DFT results

Formula & Symmetry & Case & Functional & E(ε) − E(0) [meV/atom] & Average in-plane stress (σ_xx + σ_yy)/2 (tensile > 0) [GPa] \\
\hline
In5P4Sb & I-4m2, #119 & -2% biaxial strain in the (001) plane & DFT (PBEsol) & 5.719 & -1.725 \\
KNa2Au3SbP & R3m, #160 & -1.6% biaxial strain in the (0001) plane & DFT (PBEsol) & 2.052 & -0.867 \\